WFe3 (Fm-3m) was studied in r2SCAN, where its elastic modulus c11 equals 325 GPa, its elastic modulus c12 equals 163 GPa and its elastic modulus c44 equals 117 GPa.

Gd2Ti2O7 pyrochlore was studied in r2SCAN, where its elastic modulus c11 equals 349 GPa, its elastic modulus c12 equals 128 GPa and its elastic modulus c44 equals 105 GPa.

KMgCl3 (Pm-3m) was studied in r2SCAN, where its elastic modulus c11 equals 66.8 GPa, its elastic modulus c12 equals 20.5 GPa and its elastic modulus c44 equals 20.2 GPa.

Within r2SCAN, ScMgAl2 (P4/mmm) is found to have an elastic modulus c11 of 150 GPa, an elastic modulus c12 of 26.3 GPa, an elastic modulus c13 of 44.9 GPa, an elastic modulus c33 of 148 GPa, an elastic modulus c44 of 75.7 GPa and an elastic modulus c66 of 72.6 GPa.

MgAg4Ga3 (C2/m) was studied in r2SCAN, where its elastic modulus c44 equals 14.3 GPa, its elastic modulus c55 equals 23.3 GPa, its elastic modulus c66 equals 18.6 GPa, its elastic modulus c15 equals 9.8 GPa, its elastic modulus c25 equals -11.1 GPa and its elastic modulus c35 equals 2.3 GPa.

Within r2SCAN, SmPt2Si2 (P4/nmm) is found to have an elastic modulus c11 of 250 GPa, an elastic modulus c12 of 89.8 GPa, an elastic modulus c13 of 141 GPa, an elastic modulus c33 of 247 GPa, an elastic modulus c44 of 75.1 GPa and an elastic modulus c66 of 19.1 GPa.

Within r2SCAN, ZnS (P3m1) is found to have an elastic modulus c11 of 129 GPa, an elastic modulus c12 of 60.0 GPa, an elastic modulus c13 of 45.1 GPa, an elastic modulus c33 of 147 GPa, an elastic modulus c44 of 30.7 GPa and an elastic modulus c14 of 0.0 GPa.

Y2In3Si2 (C2/m) was studied in r2SCAN, where its elastic modulus c11 equals 142 GPa, its elastic modulus c12 equals 44.6 GPa, its elastic modulus c13 equals 35.5 GPa, its elastic modulus c22 equals 129 GPa, its elastic modulus c23 equals 56.2 GPa and its elastic modulus c33 equals 113 GPa.